r²SCAN run on CuHgKPt₇Si₈ (space group #1) finished: magnetic moment = 0.00 μB per atom